r2SCAN+rVV10 gives BiSc$_{4}$SbTe$_{2}$ in P2/m an intraband plasma frequency of 3.88 eV, a Fermi-surface rms average of v$_{F}$ of 5.24 ×10⁵ m/s, a resistivity–mean free path product (ρλ) of 18.0 ×10⁻¹⁶ Ω m², a lowest free-carrier plasma energy of 3.79 eV, a Drude plasma energy (maximum over directions) of 3.97 eV and a figure of merit ρλ along the optimal transport axis of 17.4 ×10⁻¹⁶ Ω m². r2SCAN+rVV10 predicts that PuPa$_{2}$K$_{2}$Se$_{6}$ in C2/m has an intraband plasma frequency of 0.33 eV, a Fermi-surface rms average of v$_{F}$ of 0.70 ×10⁵ m/s, a resistivity–mean free path product (ρλ) of 335 ×10⁻¹⁶ Ω m², a lowest free-carrier plasma energy of 0.16 eV, a Drude plasma energy (maximum over directions) of 0.45 eV and a figure of merit ρλ along the optimal transport axis of 182 ×10⁻¹⁶ Ω m². r2SCAN meta-GGA gives AgPd$_{5}$As in P4/mmm an intraband plasma frequency of 3.61 eV, a Fermi-surface rms average of v$_{F}$ of 4.75 ×10⁵ m/s, a resistivity–mean free path product (ρλ) of 18.7 ×10⁻¹⁶ Ω m², a lowest free-carrier plasma energy of 3.56 eV, a Drude plasma energy (maximum over directions) of 3.72 eV and a figure of merit ρλ along the optimal transport axis of 16.3 ×10⁻¹⁶ Ω m². r2SCAN meta-GGA gives Sc3Co2Ge7 in Cmmm an intraband plasma frequency of 3.70 eV, a Fermi-surface rms average of v$_{F}$ of 4.22 ×10⁵ m/s, a resistivity–mean free path product (ρλ) of 16.3 ×10⁻¹⁶ Ω m², a lowest free-carrier plasma energy of 2.18 eV, a Drude plasma energy (maximum over directions) of 4.36 eV and a figure of merit ρλ along the optimal transport axis of 12.3 ×10⁻¹⁶ Ω m². r2SCAN meta-GGA predicts that Zr$_{5}$Hf$_{4}$ in I4/mmm has an intraband plasma frequency of 4.98 eV, a Fermi-surface rms average of v$_{F}$ of 3.99 ×10⁵ m/s, a resistivity–mean free path product (ρλ) of 8.58 ×10⁻¹⁶ Ω m², a lowest free-carrier plasma energy of 4.95 eV, a Drude plasma energy (maximum over directions) of 5.04 eV and a figure of merit ρλ along the optimal transport axis of 8.20 ×10⁻¹⁶ Ω m². r2SCAN meta-GGA gives AgNiLaSi$_{2}$ in P4/nmm an intraband plasma frequency of 4.50 eV, a Fermi-surface rms average of v$_{F}$ of 6.47 ×10⁵ m/s, a resistivity–mean free path product (ρλ) of 16.2 ×10⁻¹⁶ Ω m², a lowest free-carrier plasma energy of 2.84 eV, a Drude plasma energy (maximum over directions) of 5.13 eV and a figure of merit ρλ along the optimal transport axis of 12.5 ×10⁻¹⁶ Ω m². r2SCAN meta-GGA predicts that Rh3Ir7 in C2/m has an intraband plasma frequency of 8.31 eV, a Fermi-surface rms average of v$_{F}$ of 6.18 ×10⁵ m/s, a resistivity–mean free path product (ρλ) of 4.74 ×10⁻¹⁶ Ω m², a lowest free-carrier plasma energy of 7.66 eV, a Drude plasma energy (maximum over directions) of 8.74 eV and a figure of merit ρλ along the optimal transport axis of 4.34 ×10⁻¹⁶ Ω m². r2SCAN meta-GGA gives GaWNb$_{6}$ in Pm-3 an intraband plasma frequency of 3.42 eV, a Fermi-surface rms average of v$_{F}$ of 3.46 ×10⁵ m/s and a resistivity–mean free path product (ρλ) of 15.4 ×10⁻¹⁶ Ω m².